First-principles data

Compound  Symmetry  Method  Result
C6H5FN2O2  P21/c  r2SCAN+rVV10  nearest neighbours (C–H) 1.08 Å; nearest neighbours (O–N) 1.22 Å; nearest neighbours (C–N) 1.33 Å; nearest neighbours (C–F) 1.39 Å
As2P  Cm  r2SCAN+rVV10  nearest neighbours (As–P) 2.36 Å; nearest neighbours (As–As) 2.45 Å
tetragonal FeNiGa$_{2}$  No. 123  r²SCAN  nearest neighbours (Ni–Ga) 2.52 Å; nearest neighbours (Fe–Fe) 2.65 Å
monoclinic La$_{3}$BiMn$_{8}$O$_{20}$  No. 6  r2SCAN+U  nearest neighbours (Mn–O) 1.87 Å; nearest neighbours (Bi–O) 2.35 Å; nearest neighbours (La–O) 2.39 Å
Rb2KNiF6  I4/mmm  r2SCAN+U  nearest neighbours (Ni–F) 1.78 Å; nearest neighbours (K–F) 2.49 Å; nearest neighbours (Rb–F) 3.08 Å
monoclinic Ca$_{2}$CuAuSb$_{2}$  No. 6  r²SCAN  nearest neighbours (Cu–Sb) 2.75 Å; nearest neighbours (Ca–Cu) 2.84 Å; nearest neighbours (Au–Sb) 2.87 Å
cubic V$_{6}$PdGe  No. 200  r²SCAN  nearest neighbours (V–V) 2.39 Å; nearest neighbours (V–Ge) 2.68 Å; nearest neighbours (V–Pd) 2.68 Å
tetragonal K$_{2}$MgMnF$_{6}$  No. 123  r2SCAN+U  nearest neighbours (Mg–F) 1.97 Å; nearest neighbours (Mn–F) 2.05 Å; nearest neighbours (K–F) 2.89 Å
CaPt2Au10  Fmmm  r²SCAN  nearest neighbours (Pt–Au) 2.72 Å; nearest neighbours (Au–Au) 2.74 Å; nearest neighbours (Ca–Au) 3.12 Å
LaSc2Fe9  R-3m  r²SCAN  nearest neighbours (Fe–Fe) 2.46 Å; nearest neighbours (Sc–Fe) 2.90 Å; nearest neighbours (La–Fe) 2.92 Å
tetragonal Na$_{6}$SnO$_{5}$  No. 107  r²SCAN  nearest neighbours (Sn–O) 2.00 Å; nearest neighbours (Na–O) 2.20 Å
monoclinic K$_{2}$AuTeO$_{6}$  No. 12  r²SCAN  nearest neighbours (Te–O) 1.85 Å; nearest neighbours (Au–O) 1.96 Å; nearest neighbours (K–O) 2.62 Å
tetragonal Mg$_{12}$ZnIn$_{3}$  No. 123  r²SCAN  nearest neighbours (Mg–Mg) 3.03 Å; nearest neighbours (Mg–Zn) 3.03 Å; nearest neighbours (Mg–In) 3.14 Å
Rb3I2Br  P-3m1  r2SCAN+rVV10  nearest neighbours (Rb–Br) 3.46 Å; nearest neighbours (Rb–I) 3.63 Å
triclinic Mn(PF$_{6}$)$_{2}$  No. 2  r2SCAN+U+rVV10  nearest neighbours (P–F) 1.55 Å; nearest neighbours (Mn–F) 2.13 Å
triclinic Ag$_{7}$Zn$_{3}$Al$_{2}$  No. 2  r²SCAN  nearest neighbours (Ag–Zn) 2.61 Å; nearest neighbours (Zn–Zn) 2.64 Å; nearest neighbours (Ag–Al) 2.66 Å; nearest neighbours (Ag–Ag) 2.78 Å